Task: estimate the PET-OMAD-S (machine-learned potential) result for MgPb₃Se₄ (Pm3̄m) (remark: doubtful: the cell and its end members may not have kept one structure).
Answer: ΔE_mix vs. Fm3̄m PbSe and Fm3̄m MgSe 75.74 meV per atom